First-principles data

formula  symmetry  method  result
Zn2SSe  Cm  Stillinger-Weber (force field)  unit cell volume (24 atoms) 515.2 Å³
Ir4S3OCl4  P3m1  HSE06+D3  unit cell volume (12 atoms) 225.8 Å³
LiCa  Pm-3m  DFT (PBE)  unit-cell volume 62.78 Å³; number of atoms in the cell 2
Al2Ga4O9  C2/m  HSE06 hybrid DFT  unit cell volume 604.2 Å³; number of atoms in the cell 60
NiPt3Se8  R-3m  rev-vdW-DF2  volume of the unit cell (hexagonal axes, Z = 3) 784.2 Å³
Al2GaNAs2  P3m1  RPBE  unit cell volume 118.8 Å³; number of formula units Z 1; volume per atom 19.79 Å³
AlLiCs2Cl6  Fm-3m  r2SCAN+rVV10  volume of the conventional unit cell (Z = 4) 997.2 Å³
Cs2ZnN12  I-42m  r2SCAN meta-GGA  volume of the unit cell 646.2 Å³; number of atoms in the cell 30
HfSiO4 (hafnium silicate)  Cmmm  optB88-vdW  cell volume 124.9 Å³; number of formula units Z 2; volume per atom 10.41 Å³
Cu3V  Fm-3m  PET-OMat-S (machine-learned potential)  volume of the unit cell 195.7 Å³; number of atoms in the cell 16
MoTi7N8  Fm-3m  DFT (PBEsol)  unit-cell volume (64 atoms) 598.4 Å³
CuMnCo2Sc2Ge4  C222  DFT (PBEsol)  volume of the conventional unit cell 295.6 Å³; number of formula units Z 2
Pb2AlTaO6  Fm-3m  DFT (PBEsol)  unit cell volume (40 atoms) 480.1 Å³
ScLa3O6  Ia-3  r2SCAN meta-GGA  volume of the conventional unit cell 1330 Å³; number of formula units Z 8; volume per atom 16.63 Å³
OsHf4Sr23O32  Cmmm  r2SCAN meta-GGA  unit-cell volume (Z = 2) 2063 Å³
ZnCdMg2O4  R-3m  DFT (PBEsol)  volume of the conventional unit cell (hexagonal axes) 248.4 Å³; number of formula units Z 3